Computed values

crystal, symmetry, system, method, result
Sr3Ag2Sc2O5S2, I4/mmm, electrons, HSE06 + spin-orbit coupling, Seebeck coefficient S at room temperature and doping concentration 1e+18 cm⁻³ -407 μV/K; Seebeck coefficient S at room temperature and doping concentration 1e+19 cm⁻³ -217 μV/K; Seebeck coefficient S at room temperature and doping concentration 1e+20 cm⁻³ -75 μV/K
monoclinic Ag2Y2TeSe3, "Cm, #8", electrons in the conduction band, r²SCAN + spin-orbit coupling, Seebeck coefficient S at room temperature and doping concentration 1e+18 cm⁻³ -412 μV/K; Seebeck coefficient S at room temperature and doping concentration 1e+19 cm⁻³ -224 μV/K; Seebeck coefficient S at room temperature and doping concentration 1e+20 cm⁻³ -87 μV/K; Seebeck coefficient S at room temperature and doping concentration 1e+21 cm⁻³ -42 μV/K
monoclinic Ba3NF3, "P2_1/m, #11", electrons in the conduction band, HSE06 + spin-orbit coupling, Seebeck coefficient S at room temperature and doping concentration 1e+18 cm⁻³ -510 μV/K; Seebeck coefficient S at room temperature and doping concentration 1e+19 cm⁻³ -312 μV/K; Seebeck coefficient S at room temperature and doping concentration 1e+20 cm⁻³ -123 μV/K; Seebeck coefficient S at room temperature and doping concentration 1e+21 cm⁻³ -27 μV/K
Ba2Ta2O7, C2/m, electrons, r²SCAN + spin-orbit coupling, Seebeck coefficient S at room temperature and doping concentration 1e+18 cm⁻³ -416 μV/K; Seebeck coefficient S at room temperature and doping concentration 1e+19 cm⁻³ -224 μV/K; Seebeck coefficient S at room temperature and doping concentration 1e+20 cm⁻³ -74 μV/K